Computed values

## K3TlPa2Te6 (C2/m)
r2SCAN+rVV10 results
NN Pa–Te separation: 2.93 Å
NN Tl–Te separation: 3.37 Å
NN K–Te separation: 3.39 Å

## Nd2GeO5 (P2_1/c)
r2SCAN shifted to the HSE06 gap results
n(0): 1.89
optical permittivity ε_opt: 3.59
index of refraction at 589 nm: 1.92
Δn (long-wavelength limit): 0.029
Δn at 589 nm: 0.031
Abbe coefficient: 46
experiment: Nd2GeO5 (phase not stated): refractive index 1.948

## Ag2Al2S2TeSe (P1), P1 ordered phase, 58% dissimilar pairs
r2SCAN0 results
remark: doubtful: it includes the strain energy of another functional's geometry
relative energy vs. the P1 ordering with 67% heteroatomic pairs: 82.23 meV per atom

## LuBiO2 (R-3m), 300 K
DFT (r2SCAN) results
remark: metallic, and in good metals electrons carry most of the heat; the lattice part leaves out scattering by electrons, so may be too high
lattice thermal conductivity along the a axis within a single 100 nm grain: 5.9 W m⁻¹ K⁻¹
single-grain lattice thermal conductivity κl (b axis, 100 nm grain): 5.9 W m⁻¹ K⁻¹
phonon thermal conductivity in the c direction inside one 100 nm grain: 5.1 W m⁻¹ K⁻¹

## NiTa2Te2O10 (P-1), 300 K
r2SCAN+U results
lattice thermal conductivity along the a axis: 4.5 W m⁻¹ K⁻¹
κ_lat (b axis): 4.2 W m⁻¹ K⁻¹
lattice thermal conductivity κl in the c direction: 5.0 W m⁻¹ K⁻¹

## CrGeOS (Amm2)
r2SCAN+rVV10 results
V/N: 16.1 A^3/atom

## KInMo2O8 (P-3m1)
HSE06+BSE results
exciton binding energy (lowest direct state): 2.412 eV
energy of the lowest optically active exciton: 4.018 eV
index of refraction at 589 nm (excitons included): 1.828

## C12H26Cl4N2O2Pt (P-1)
hybrid DFT (HSE06) results
calculated band gap Eg: 3.59 eV

## LaAu (Pnma)
DFT (r2SCAN) results
remark: without LO-TO splitting
maximum zone-center phonon frequency (no LO-TO splitting): 121 cm⁻¹

## Ca3AuGa3 (C2/m)
DFT (r2SCAN) results
Ga–Ga nearest-neighbor distance: 2.55 Å
NN Au–Ga separation: 2.60 Å
NN Ca–Ga separation: 3.14 Å

## SiSe2 (I-42d)
a fit to the RPA's screening (on r2SCAN's bands) results
inverse screening radius: 1.20 Å⁻¹

## Ba3Ti3O6(BO3)2 (P-62m)
r2SCAN+rVV10 with independent particles and HSE06's gap, where absorption reaches 1 per μm results
remark: by direct transitions alone, 0.46 eV above the indirect gap
photon energy at α = 1 × 10⁴ cm⁻¹: 4.22 eV